At the r2SCAN level, Mg$_{2}$PCl [R-3m] shows a cell volume (hexagonal axes) of 243.4 Å³ and a number of formula units Z of 3.

At the r2SCAN level, MgSnF$_{6}$ [R-3] shows a volume of the unit cell (hexagonal axes, 24 atoms) of 321.8 Å³.

According to PET-OMat-S (machine-learned potential), TlGaPAs [P3m1] has a conventional cell volume of 104.6 Å³ and a number of formula units Z of 1.

At the SevenNet-l3i5 (machine-learned potential) level, HfFeNiSi$_{2}$ [Cccm] shows a unit cell volume (Z = 4) of 273.0 Å³.

According to r2SCAN+rVV10, Cd$_{4}$SeS$_{3}$ [P-43m] has a volume of the unit cell of 206.6 Å³ and a number of formula units Z of 1.

At the r2SCAN level, TbPd2Si [Pnma] shows a cell volume V (16 atoms) of 281.0 Å³.

At the r2SCAN level, Ca$_{5}$Ge$_{3}$ [I4/mcm] shows a cell volume V of 876.2 Å³ and a number of atoms in the cell of 32.

At the LDA level, InGaAl2Se6 [P-3m1] shows a unit cell volume of 232.0 Å³, a number of formula units Z of 1 and a volume per atom of 23.20 Å³.

According to r2SCAN, YBiSb$_{4}$O$_{8}$BrCl [I4mm] has a conventional cell volume (Z = 2) of 521.9 Å³.

At the PET-MAD-S 1.6 (machine-learned potential) level, InGa$_{4}$As$_{4}$Sb [Imm2] shows a conventional cell volume of 501.9 Å³, a number of atoms in the cell of 20 and a volume per atom of 25.09 Å³.

According to HSE06, Be$_{4}$B [P4/nmm] has a cell volume V (Z = 2) of 78.10 Å³.

According to PBEsol, MgCo$_{3}$O$_{4}$ [Amm2] (remark: not the ground state) has a conventional cell volume (16 atoms) of 189.2 Å³ and a volume per atom of 11.83 Å³.

According to PET-OMAD-S (machine-learned potential), Ga$_{4}$AlSb$_{5}$ [I-4] has a cell volume V (20 atoms) of 572.7 Å³.

At the PBEsol level, A15 Cr$_{3}$Ir shows a conventional cell volume (Z = 2) of 96.85 Å³ and a volume per atom of 12.11 Å³.

According to HSE06, In4P3N9 [P21] has a volume of the conventional unit cell (Z = 2) of 420.2 Å³.

At the r2SCAN level, Ta$_{5}$Rh$_{4}$Pd [P4/mmm] shows a unit cell volume (10 atoms) of 157.1 Å³.

At the HISS level, NaInS [Cmcm] shows a volume of the conventional unit cell of 301.1 Å³, a number of atoms in the cell of 12 and a volume per atom of 25.09 Å³.

At the r2SCAN level, HgCdSTe [R3m] shows a volume of the unit cell (hexagonal axes) of 366.4 Å³ and a number of formula units Z of 3.

At the r2SCAN level, Cs$_{3}$EuF$_{7}$ [Cm] shows a volume of the conventional unit cell of 527.6 Å³ and a number of atoms in the cell of 22.

According to r2SCAN, SnSi$_{5}$ [P3m1] has a unit cell volume of 133.9 Å³ and a number of atoms in the cell of 6.

At the BEEF-vdW level, TaVAl [Imma] shows a volume of the conventional unit cell of 186.8 Å³, a number of atoms in the cell of 12 and a volume per atom of 15.57 Å³.

According to SevenNet-l3i5 (machine-learned potential), AlPb$_{2}$BiO$_{6}$ [Fm-3m] has a conventional cell volume of 531.3 Å³ and a number of formula units Z of 4.

At the HSE06 level, Zr5TiTa2N2 [I4/mmm] shows a cell volume V of 347.6 Å³, a number of atoms in the cell of 20 and a volume per atom of 17.38 Å³.

At the PET-MAD-S 1.6 (machine-learned potential) level, antifluorite Rb$_{2}$Te shows a volume of the conventional unit cell of 618.6 Å³ and a number of formula units Z of 4.